DFT results

With r2SCAN+rVV10, we obtain for Hg2In2ClF [Pmc21] a nearest neighbours (In–F) of 2.37 Å, a nearest neighbours (In–Cl) of 2.86 Å, a nearest neighbours (Hg–In) of 3.07 Å and a nearest neighbours (Hg–Hg) of 3.17 Å.

Calculations on Ba2 Co1 O6 Pa1 [Fm-3m] with r2SCAN+U yield a mean Bader basin volume (Ba) of 21.6 Å³, a mean Bader basin volume (Co) of 7.5 Å³, a mean Bader basin volume (Pa) of 14.7 Å³ and a mean Bader basin volume (O) of 12.5 Å³.

With HSE06, we obtain for the (001) surface of Ag3TaTe2Se2 [Cmm2] (ending in half a plane of Ag over 2 Te, from the bulk band edges) a surface ionization energy of 4.7 eV.

With r²SCAN, we obtain for Ni4 Sb4 Ti1 Zr2 [I-42m] a strongest Raman line of 222 cm-1, a strongest Raman line percent of area of 39, a strongest Raman line efficiency of 3600 ×10⁻⁹ per cm per sr, a total Raman efficiency of 9400 ×10⁻⁹ per cm per sr and a mean electronic permittivity of 18.84.

Calculations on Tm2Ru2O7 [Fd-3m] (at 300 K) with r²SCAN yield a cubic forces at classical thermal displacements percent of harmonic of 14, a four phonon percent of heat carrying phonons scattering of 8 and a tunnelling percent of conductivity of 11.

With r²SCAN, we obtain for B2 Na5 O13 P3 [P2_1] an energy above hull of 0.0 meV/atom, a cohesive energy of 5.30 eV/atom and a density of 2.71 g/cm³. In experiments on it, the density is 2.68 g/cm³.

With r2SCAN+rVV10, we obtain for Bi1 Ca1 Cl6 Na1 [P-31c] an electron mass (in the ab plane) of 1.9 m_e and an electron mass (along c) of 8.4 m_e.

With r²SCAN, we obtain for sibirskite (CaBO2(OH)) a mean phonon frequency (Ca) of 222 cm-1, a mean phonon frequency (H) of 1685 cm-1, a mean phonon frequency (B) of 902 cm-1 and a mean phonon frequency (O) of 481 cm-1.

Calculations on an Au3 Ga7 Ho1(10-14) slab [R-3c] with r2SCAN+rVV10 yield a surface energy of 1.2 J/m2.

With HSE06, we obtain for a copper substitutional on gold in Au1 Be12 [I4/mmm] (substituted fraction x = 1/4) a substitution energy of 0.3 eV.

With r²SCAN, we obtain for Fe1 Mn2 V3 [Cmmm] a magnetic moment of 0.2 μB/atom.

Calculations on a magnesium self-interstitial in ordered Mg0.5Zn0.5O [P3m1] (in the growth regime where the defect forms most readily) with r2SCAN with HSE06 band edges (remark: further charges may be stable) yield a formation energy with Fermi level at valence band top (charge +2) of -1.66 eV.

With PBEsol, we obtain for a neutral germanium vacancy in Ge1 Pt7 [Fm-3m] (supercell of 32 atoms) a density of states within about 0.4 eV of the Fermi level of 1.013 states/eV per atom.

Calculations on Ga1 N4 P1 Zn2 [Pmn2_1] with HSE06 yield a formation energy of -0.5 eV/atom.

Calculations on Ba4 O8 Rh1 Sb1 [Cmmm] (600 K) with r²SCAN yield a lattice thermal conductivity of 2.0 W/(m K), an isotopically pure lattice thermal conductivity of 2.0 W/(m K), a lattice thermal conductivity in 100 nm grains of 1.7 W/(m K), a lattice thermal diffusivity of 0.81 mm²/s, an isochoric heat capacity of 2.50 MJ/(m³ K) and a heat capacity weighted anharmonic linewidth percent of frequency of 7.8.

With r2SCAN+rVV10 with HSE06 band edges, we obtain for Ce on In's site in zinc-blende InP [F-43m] (in the growth that favours it most) a formation energy with Fermi level at valence band top (charge +1) of 1.79 eV and a formation energy with Fermi level at valence band top (charge 0) of 2.04 eV.

With r2SCAN+U, we obtain for CoPd2F9 [C2] a field gradient Vzz (Co) of -8.09 ×10²¹ V/m², a field gradient's asymmetry (Co) of 0.11, a quadrupole coupling size (Co) of 82.1 MHz and a highest NQR line (Co) of 17.6 MHz.

With r²SCAN, we obtain for Cd2 Cu1 F9 K3 [C2/m] a volume of 15 Å³/atom.

With r²SCAN, we obtain for Hf2PdGe2 [C2/m] an interband ε2 (0.5 eV) of 61, an interband ε2 (0.75 eV) of 35, an interband ε2 (1 eV) of 25, an interband ε2 (1.25 eV) of 24, an interband ε2 (1.5 eV) of 23 and an interband ε2 (2 eV) of 20.

Calculations on mobile electrons in half-Heusler YNiSb with HSE06 with spin–orbit coupling yield a highest power factor over relaxation time (300 K) of 21 ×10¹⁰ W/(m K² s), a highest power factor over relaxation time (600 K) of 53 ×10¹⁰ W/(m K² s) and a highest power factor over relaxation time (900 K) of 89 ×10¹⁰ W/(m K² s).

With r²SCAN, we obtain for Cu3 Ga3 Mg1 [R-3] a unscreened plasma energy of free electrons of 5.61 eV, a least unscreened plasma energy over polarisations of 5.29 eV, a lowest plasmon of 14.19 eV, a sunlight absorbed by an opaque piece of 40 %, a daylight through a 10 nm film of 19 % and a width of hyperbolic range of 0.00 eV.

With r²SCAN, we obtain for Fe1 Ni1 Si4 Y2 [Amm2] a resistivity times mean free path along worst axis of 52.4 ×10⁻¹⁶ Ω m².

Calculations on Al7 Au1 Ca2 [P-4m2] with r²SCAN yield a volume of 20 Å³/atom.

With PBEsol+D3, we obtain for As1 Cd1 Ge1 P1 [I2_12_12_1] (remark: doubtful: it includes the strain energy of another functional's geometry) a formation energy of -0.1 eV/atom.

With r²SCAN, we obtain for Ga2 Pd1 Yb1 [Cmcm] a computed band gap with spin-orbit coupling of 0.00 eV.

With r²SCAN, we obtain for Li5 O4 Tl1 [P4_2/nmc] a mean Bader basin volume (Li) of 2.9 Å³, a mean Bader basin volume (Tl) of 19.7 Å³ and a mean Bader basin volume (O) of 17.0 Å³.

Calculations on a neutral germanium vacancy (next to 3 Si and 1 Sn) in C1 Ge1 Si1 Sn1 [Pm] (32-atom supercell, referenced to the pure elements) with PBEsol yield a formation energy of 1.3 eV.

Calculations on Be1 O2 Zn1 [Pna2_1] (temperature: 300) with Boltzmann equation in the hybrid HSE06 yield a mean lattice thermal conductivity at 300 K by the Boltzmann equation in HSE06 of 22.69 W/(m K), a lattice thermal conductivity in HSE06 at 300 K in the worst direction of 20.4 W/(m K), a ratio of the best direction's lattice thermal conductivity to the worst's at 300 K by the Boltzmann equation in HSE06 of 1.17, a mean width of the phonons, as a share of their frequency, at 300 K by the Boltzmann equation in HSE06 of 0.90 % and a share of the lattice thermal conductivity that is tunnelling between modes at 300 K by the Boltzmann equation in HSE06 of 2.00 %.

Calculations on Cl6 Cs1 Ni1 Sb1 [P312] with r2SCAN+U+rVV10 yield a volume of 32 Å³/atom.

With r2SCAN+rVV10, we obtain for Ga1 Te3 Y4 [Cmmm] (remark: metallic, and in good metals electrons carry most of the heat) a bulk over shear modulus of 1.69, a longitudinal sound speed of 4.35 km/s, a transverse sound speed of 2.50 km/s, a mean sound speed of 2.78 km/s, a Debye temperature of 271 K and a minimum lattice thermal conductivity of 0.56 W/(m K).

With HSE06, we obtain for a fluorine substitutional on oxygen in Cu1 La3 O2 S3 [Pnma] (4c (0.43, 0.25, 0.49)) a transition level above valence band (+1/0) of 1.80 eV and a transition level below conduction band (+1/0) of 0.03 eV.

Calculations on Al1 Ga1 Mg3 [Immm] with r²SCAN yield a states at the Fermi level of 0.32 per eV per atom.